Computed values

1. Hg2S2Te3Zn3 (space group R3m, no. 160): DFT (r2SCAN) volume of the conventional unit cell (hexagonal axes) 824.0 Å³, number of formula units Z 3
2. AsGaPSb (space group Pm, no. 6): DFT (PBE) cell volume (Z = 3) 309.5 Å³
3. ordered Hg0.8Zn0.2S (space group R3m, no. 160): MACE-MPA-0 (machine-learned potential) conventional cell volume (hexagonal axes) 771.0 Å³, number of atoms in the cell 30
4. chalcopyrite BeP2Sn: PET-OMAD-S (machine-learned potential) conventional cell volume (Z = 4) 312.3 Å³, volume per atom 19.52 Å³
5. AlB2-type thorium disilicide: r2SCAN+SOC unit cell volume 61.07 Å³, number of formula units Z 1
6. Hf-W-Ag compound HfWAg (space group P4/nmm, no. 129): DFT (r2SCAN) cell volume V (6 atoms) 107.2 Å³
7. Zr-Pt-Ni-Zn compound ZrPtNiZn (space group I-4m2, no. 119): DFT (PBEsol) unit cell volume (8 atoms) 120.4 Å³, volume per atom 15.06 Å³
8. nickel zinc germanide Ni4Zn3Ge5 (space group P-43m, no. 215): DFT (PBEsol) volume of the unit cell 174.6 Å³, number of formula units Z 1
9. Mn-Ir-Al compound MnIr2Al3 (space group P4/mmm, no. 123): DFT (PBEsol) volume of the conventional unit cell 77.95 Å³, number of formula units Z 1
10. GeMoO4 (space group P-421m, no. 113): CHGNet 0.3.0 (machine-learned potential) volume of the unit cell 131.9 Å³, number of atoms in the cell 12, volume per atom 10.99 Å³
11. Y-Zr compound YZr3 (space group P63/mmc, no. 194): DFT (PBEsol) volume of the conventional unit cell 193.1 Å³, number of formula units Z 2
12. calcium tin telluride CaSn4Te5 (space group I4/m, no. 87): r2SCAN+rVV10 unit cell volume 639.6 Å³, number of formula units Z 2
13. Br2Cs4FH (space group P2/m, no. 10): SevenNet-0 (machine-learned potential) volume of the conventional unit cell 329.6 Å³, number of formula units Z 1, volume per atom 41.20 Å³
14. MgGaPO (space group Pca21): MACE-MPA-0 (machine-learned potential) unit cell volume (16 atoms) 259.9 Å³
15. Nb-Cu-Al-In compound Nb8Cu2AlIn (space group P422, no. 89): DFT (r2SCAN) cell volume 207.2 Å³, number of formula units Z 1
16. niobium tungsten boride NbW2B6 (space group R-3m, no. 166): DFT (r2SCAN) volume of the conventional unit cell (hexagonal axes, 27 atoms) 241.5 Å³
17. ordered Ge0.25Sn0.75O2 (space group C2/m, no. 12): DFT (r2SCAN) unit cell volume (24 atoms) 272.4 Å³, volume per atom 11.35 Å³
18. gold(I) iodide (AuI) (space group P42/ncm, no. 138): MS2 cell volume V 262.7 Å³, number of formula units Z 4
19. Mg-Rh compound Mg5Rh3 (space group P4/mmm, no. 123): r2SCAN+rVV10 volume of the conventional unit cell (8 atoms) 129.1 Å³
20. Fe-Co-Ni-Al compound Fe4CoNi3Al8 (space group Pm-3m, no. 221): EAM (force field) unit cell volume (16 atoms) 212.5 Å³, volume per atom 13.28 Å³
21. MgIn2Se4 (space group R-3m): r2SCAN+rVV10 unit-cell volume (hexagonal axes, 21 atoms) 570.4 Å³
22. RbCuGe2Te3 (space group P63/m): r2SCAN+rVV10 unit cell volume 435.1 Å³, number of atoms in the cell 14
23. barium nickel gold phosphide BaNiAuP (space group P4/nmm, no. 129): PET-MAD-S 1.6 (machine-learned potential) conventional cell volume 173.6 Å³, number of formula units Z 2, volume per atom 21.70 Å³
24. ordered ZnS0.25Se0.75 (space group R3m, no. 160): Stillinger-Weber (force field) unit cell volume (hexagonal axes) 529.8 Å³, number of atoms in the cell 24
25. Zr2S3Te (space group P3m1): DFT-LDA cell volume 136.8 Å³, number of formula units Z 1, volume per atom 22.79 Å³
26. silicon carbide (SiC) (space group P-6m2, no. 187): GFN1-xTB (tight binding) unit-cell volume (Z = 2) 46.65 Å³
27. FePtO4 (space group Cmmm): DFT (r2SCAN) conventional cell volume (12 atoms) 127.1 Å³
28. yttrium scandium aluminum garnet (Y3Sc2Al3O12) (space group Ia-3d, no. 230): r2SCAN+D4 volume of the unit cell (Z = 8) 1862 Å³
29. lutetium osmium silicide LuOs2Si2 (space group I4/mmm, no. 139): DFT (r2SCAN) cell volume (Z = 2) 163.4 Å³
30. LaPtGe (space group Pnma): DFT (r2SCAN) conventional cell volume 261.6 Å³, number of atoms in the cell 12
31. La-Pd-Ni-Zn compound LaPdNiZn (space group R3m, no. 160): WC unit-cell volume (hexagonal axes) 225.9 Å³, number of atoms in the cell 12
32. YCoHfN3 (space group Cm): DFT (r2SCAN) cell volume 331.2 Å³, number of atoms in the cell 24